First-principles data

With r2SCAN, we obtain for monoclinic Mg3In2GaAs3Se3 (Pm) a unit cell volume of 318.0 Å³ and a number of formula units Z of 1. Calculations on cubic RbSrMg4 (F-43m) with PBEsol yield a volume of the conventional unit cell of 782.3 Å³ and a number of formula units Z of 4. Calculations on orthorhombic Ru2AlB2 (Cmmm) with PBEsol yield a unit cell volume (10 atoms) of 104.3 Å³. With LDA, we obtain for H4NBr phase III a conventional cell volume of 118.9 Å³ and a number of atoms in the cell of 12. Calculations on monoclinic Na3Er2TmTe6 (C2/m) with r²SCAN+rVV10 yield a unit cell volume (Z = 2) of 729.8 Å³. With r2SCAN, we obtain for tetragonal LuZr3 (P4/mmm) a unit-cell volume (4 atoms) of 98.75 Å³. With r²SCAN+U, we obtain for CaInMo2O8 (I-4) a cell volume V of 291.1 Å³ and a number of atoms in the cell of 24. Calculations on orthorhombic molybdenum tetrasulfide (Cccm) with r²SCAN+rVV10 yield a cell volume V of 413.2 Å³, a number of formula units Z of 4 and a volume per atom of 20.66 Å³. With PBEsol, we obtain for orthorhombic Al3GaN4 (Amm2) a volume of the unit cell of 178.3 Å³ and a number of formula units Z of 2. Calculations on rhombohedral AgCu5AlSn (R3m) with PBE+D3(BJ) yield a unit cell volume (hexagonal axes) of 337.3 Å³ and a number of atoms in the cell of 24. With PBEsol, we obtain for HfN (P63/mmc) a unit-cell volume (Z = 2) of 45.64 Å³ and a volume per atom of 11.41 Å³. With PBE, we obtain for cubic ordered Mg0.25Zn0.75O (P-43m) a cell volume of 98.20 Å³ and a number of atoms in the cell of 8.